At the rVV10 level, a freestanding sheet of TiGaCl6 (No. 146) (2 layers) shows a cleavage energy Ecl of 0.25 J/m^2.
At the rev-vdW-DF2 level, a freestanding sheet of Sn3V2O8 (No. 5) (2 layers) shows a cleavage energy Ecl of 0.34 J/m^2.
At the PBE+D3(BJ) level, a sheet of HfSe2 (P63/mmc) (1 layer) shows a cleavage energy Ecl of 0.41 J/m^2.
According to DFT (LDA), a freestanding sheet of BN (No. 187) (3 layers) has a cleavage energy Ecl of 0.16 J/m^2.